{"compound": "tetragonal ZrO2 (100)/rhombohedral Ga2O3 (01-12) heterostructure, lattice match 3", "method": "r²SCAN+rVV10 with HSE06 band edges", "valence band offset of the film with respect to the substrate [eV]": 0.214, "conduction band offset of the film with respect to the substrate [eV]": 1.27, "experiment": "the interface of ZrO2 with Ga2O3: valence band offset 0.3 eV (ZrO2's edge is the higher, single crystal, ZrO2 by ALD, XPS Kraut method); the interface of ZrO2 with Ga2O3 (β): conduction band offset 1.2 eV (in size, (-201) face, ZrO2 by ALD)"}